First-principles data

orthorhombic CrTa14Ti (Cmmm, orthorhombic); r2SCAN meta-GGA; E_above_hull 55 meV atom⁻¹; cohesive energy Ec 7.43 eV atom⁻¹; N(EF) 1.12 per eV per atom; bare electronic specific heat coefficient γ 42.2 mJ/(mol K²); density ρ 15.43 g/cm³; formation energy per atom including spin-orbit coupling 0.043 eV atom⁻¹
tetragonal CuPd4Mg5 (P4/mmm, tetragonal); r2SCAN meta-GGA; E_above_hull 13 meV atom⁻¹; cohesive energy Ec 3.47 eV atom⁻¹; N(EF) 0.36 per eV per atom; bare electronic specific heat coefficient γ 8.4 mJ/(mol K²); density ρ 6.50 g/cm³
CdNi2TeO6 (R3); harmonic phonons (r2SCAN+U, with PBEsol+U's Born charges); ω_upper/ω_lower of the lowest-lying phonon gap (r2SCAN+U, 1 if none) 1.07; r2SCAN+U ZPE 66.3 meV atom⁻¹; vibrational entropy at 298 K (r2SCAN+U) 191 J/(mol K); harmonic isochoric heat capacity at 298 K from r2SCAN with a Hubbard U correction 191 J/(mol K)
tetragonal PtNi2Cr (I-4m2, tetragonal); r2SCAN meta-GGA; E_above_hull 76 meV atom⁻¹; cohesive energy Ec 4.78 eV atom⁻¹; N(EF) 0.96 per eV per atom; bare electronic specific heat coefficient γ 9.08 mJ/(mol K²); density ρ 12.3 g/cm³; formation energy per atom including spin-orbit coupling -0.163 eV atom⁻¹
monoclinic CoFeTe4 (P2/m, monoclinic), atomically thin sheet, 1L; PBEsol+DMFT; electronic specific heat coefficient Cel/T 43.506 mJ/(mol K²)
MgCuAu4Zn2 (R-3m); r2SCAN meta-GGA; E_above_hull 11 meV atom⁻¹; cohesive energy Ec 3.07 eV atom⁻¹; N(EF) 0.25 per eV per atom; bare electronic specific heat coefficient γ 4.64 mJ/(mol K²); density ρ 13.31 g/cm³; formation energy per atom including spin-orbit coupling -0.294 eV atom⁻¹
CaYCo4P4 (P4/mmm); r2SCAN meta-GGA; E_above_hull 0.0 meV atom⁻¹; cohesive energy Ec 4.81 eV atom⁻¹; N(EF) 0.37 per eV per atom; bare electronic specific heat coefficient γ 8.8 mJ/(mol K²); density ρ 5.86 g/cm³
tetragonal ordered Ta0.5Nb0.5Fe3 (P4/mmm, tetragonal); PBEsol+DMFT; electronic specific heat coefficient Cel/T 39.020 mJ/(mol K²)
Pt8GeSi2 (C2/m); r2SCAN meta-GGA; E_above_hull 35 meV atom⁻¹; cohesive energy Ec 5.85 eV atom⁻¹; N(EF) 0.37 per eV per atom; bare electronic specific heat coefficient γ 9.5 mJ/(mol K²); density ρ 15.75 g/cm³; formation energy per atom including spin-orbit coupling -0.479 eV atom⁻¹
orthorhombic Y2TiO5 (Pnma); r2SCAN meta-GGA; phonon contribution to the entropy (T = 50 K) 6.4 J/(mol K); phonon contribution to the entropy (T = 100 K) 30.4 J/(mol K); phonon contribution to the entropy (T = 200 K) 92.8 J/(mol K); phonon contribution to the entropy (T = 298 K) 148.0 J/(mol K); phonon contribution to the entropy (T = 600 K) 268.0 J/(mol K); phonon contribution to the entropy (T = 1000 K) 364.8 J/(mol K)
rhombohedral Al3Pt4Y (R-3m, rhombohedral); r2SCAN meta-GGA; E_above_hull 43 meV atom⁻¹; cohesive energy Ec 5.88 eV atom⁻¹; N(EF) 0.22 per eV per atom; bare electronic specific heat coefficient γ 4.08 mJ/(mol K²); density ρ 11.75 g/cm³; formation energy per atom including spin-orbit coupling -1.148 eV atom⁻¹
Th3P4 (I-43d); r2SCAN meta-GGA; isochoric heat capacity CV at T = 50 K 48.3 J/(mol K); isochoric heat capacity CV at T = 100 K 102.9 J/(mol K); isochoric heat capacity CV at T = 200 K 149.1 J/(mol K); isochoric heat capacity CV at T = 298 K 162.4 J/(mol K); isochoric heat capacity CV at T = 600 K 171.5 J/(mol K); isochoric heat capacity CV at T = 1000 K 173.6 J/(mol K)
hexagonal Sn4Co6B (P6_3/mmc, hexagonal); r2SCAN meta-GGA; E_above_hull 71 meV atom⁻¹; cohesive energy Ec 4.31 eV atom⁻¹; N(EF) 0.37 per eV per atom; bare electronic specific heat coefficient γ 9.5 mJ/(mol K²); density ρ 8.82 g/cm³; formation energy per atom including spin-orbit coupling 0.020 eV atom⁻¹
tetragonal Ga3Pt4Sr2P (P-4m2, tetragonal); r2SCAN meta-GGA; E_above_hull 64 meV atom⁻¹; cohesive energy Ec 4.75 eV atom⁻¹; N(EF) 0.41 per eV per atom; bare electronic specific heat coefficient γ 9.6 mJ/(mol K²); density ρ 10.26 g/cm³; formation energy per atom including spin-orbit coupling -0.904 eV atom⁻¹
α-PbF2 (Pnma); r2SCAN meta-GGA; lowest Γ-point phonon frequency excluding acoustic modes (imaginary reported as negative) 23.64 cm⁻¹; isotropically averaged linear thermal expansion coefficient (TEC) at 300 K 20.88 ppm/°C; mean Gruneisen parameter ⟨γ⟩ (300 K) 1.401; Cp(300 K) 72.24 J/(mol K); entropy S at T = 298.15 K 110.22 J/(mol K) [experiment: heat capacity 17.27 cal/(mol K) (α, 298 K), standard entropy 110.5 J/(mol K) (orthorhombic); PbF2 (fluorite, Fm-3m): Grüneisen parameter 0.8 (low-temperature limit); PbF2 (phase not stated): linear thermal expansion coefficient 29 10⁻⁶/K (298 K)]
cubic BiK3Se3 (P2_13, cubic); r2SCAN+rVV10; phonon contribution to the entropy (T = 50 K) 58.1 J/(mol K); phonon contribution to the entropy (T = 100 K) 139.3 J/(mol K); phonon contribution to the entropy (T = 200 K) 246.4 J/(mol K); phonon contribution to the entropy (T = 298 K) 313.6 J/(mol K); phonon contribution to the entropy (T = 600 K) 434.0 J/(mol K); phonon contribution to the entropy (T = 1000 K) 522.9 J/(mol K)